First-principles data

Within DFT (r2SCAN), NpFe4Al8 (I4/mmm) is found to have a states at the Fermi level per eV per atom of its element (Np 6d) of 0.28, a states at the Fermi level per eV per atom of its element (Np 5f) of 0.90, a states at the Fermi level per eV per atom of its element (Fe 3d) of 0.70 and a states at the Fermi level per eV per atom of its element (Al 3p) of 0.18.